NaCl-type LuS was studied in DFT (PBEsol) (remark: doubtful), where its total EPC strength λ equals 0.723.
Within DFT (PBE), monoclinic ordered Sc0.6In0.4N in C2/m (-0.75% uniaxial strain along [001]) is found to have a calculated minimum vertical band gap of 1.514 eV.
tetragonal BiSb in I4mm was studied in r2SCAN meta-GGA, where its hyperbolic bandwidth equals 0.00 eV, its C*_ab equals 2, its L* colour parameter equals 92, its a* value equals 0.00, its b* (yellowness/blueness) equals 2 and its minimum plasma frequency over polarization directions equals 5.33 eV.
trigonal Au2AgIn in P3m1 was studied in PET-OMAD-S (machine-learned potential), where its cell volume per atom equals 18 Å³ per atom.